At the PW91 level, Pd$_{5}$La (P6/mmm) shows a conventional cell volume of 112.7 Å³, a number of formula units Z of 1 and a volume per atom of 18.78 Å³. At the r2SCANh level, Ta$_{3}$Bi$_{8}$Y$_{4}$PO$_{28}$ (P2/m) shows a cell volume V of 599.3 Å³, a number of atoms in the cell of 44 and a volume per atom of 13.62 Å³.